r2SCAN+U predicts that the (121) surface of SmCoO3 in Pnma (ending in 4 O over O) has a surface energy of 1.70 J/m². HISS predicts that the (100) surface of KAg2PSe4 in I-42m (13.7 Å film) (remark: doubtful: it includes the strain energy of another functional's geometry) has a surface energy of 0.17 J/m². r2SCAN gives Na3Ir4Ge4(110) surface in I-43m, cubic a surface energy of 1.17 J/m². r2SCAN predicts that YAu(101) surface in Cmcm, orthorhombic has a surface energy of 1.09 J/m².